formula  symmetry  method  result
Ag₂InSbSe₄  Cccm  SevenNet-0 (machine-learned potential)  cell volume V (Z = 4) 766.0 Å³
Ta₃Nb₄VC₄  P3m1  MACE-MPA-0 (machine-learned potential)  cell volume V (Z = 1) 163.7 Å³; volume per atom 13.64 Å³